Computed values

Ga2AtBr (space group C2/m, no. 12) by r2SCAN+rVV10 => mean electron effective mass 0.41 m_e
Cs2NaZrOF5 (space group I4mm, no. 107) by r²SCAN => mean electron effective mass 10.00 m_e
BaCaBiH (space group P4/nmm) by r2SCAN+rVV10 => mean electron effective mass 0.57 m_e
SrCeO2I (space group Cmcm) by r2SCAN+U => mean electron effective mass 1.30 m_e
HgCd3Se2Te2 (space group R3m, no. 160) by r²SCAN (remark: doubtful: the gap is so narrow that the bands may be inverted) => mean electron effective mass 0.04 m_e
In3GaAl2As6 (space group Cm, no. 8), +2.4% isotropic strain within the (001) plane by TPSS (remark: doubtful: the gap is so narrow that the bands may be inverted) => mean electron effective mass 0.03 m_e
AgPtInO4 (space group Imma, no. 74) by r²SCAN => mean electron effective mass 0.48 m_e
CsBaNbS4 (space group P2_1/m, no. 11) by r2SCAN+rVV10 => mean electron effective mass 1.80 m_e
Ruddlesden-Popper Ba2ZrO4 by r2SCAN, without spin-orbit coupling, over all directions => mean electron effective mass 0.57 m_e
TlAg2(CO3)2 (space group P-1, no. 2) by r²SCAN => mean electron effective mass 3.20 m_e
Ca2PoF2 (space group I4/mmm) by r²SCAN => mean electron effective mass 1.10 m_e
Na3B7O12 (space group P-1, no. 2) by r²SCAN => mean electron effective mass 0.66 m_e
LaLuCu2O2S2 (space group P4mm, no. 99) by r²SCAN => mean electron effective mass 0.35 m_e
CuSnAsSe3 (space group P2_1/m, no. 11) by r²SCAN => mean electron effective mass 0.30 m_e
urea (CH4N2O) by TASK => mean electron effective mass 2.83 m_e
PbFeCr2F8 (space group P-1, no. 2) by r2SCAN+U => mean electron effective mass 0.88 m_e
KSeO4F (space group P-1) by GGA-PBEsol => mean electron effective mass 2.57 m_e
ScInN2 (space group Cm, no. 8) by r²SCAN => mean electron effective mass 0.27 m_e
Li2Sr2PAs (space group P-6m2, no. 187) by r²SCAN => mean electron effective mass 0.45 m_e
Cs4GeBr6 (space group R-3c) by r2SCAN+rVV10 => mean electron effective mass 1.70 m_e
RbLiH2Br2Cl2 (space group C2, no. 5), uniaxial [010] strain of -1.2% by GGA-PBEsol => mean electron effective mass 0.41 m_e
K2NaInSb2 (space group Cmce, no. 64) by r2SCAN+rVV10 => mean electron effective mass 0.29 m_e
LaYTl2TeS3 (space group Pm) by GGA-PBEsol => mean electron effective mass 0.96 m_e
AgBGe4N4 (space group P-43m, no. 215) by r²SCAN => mean electron effective mass 0.54 m_e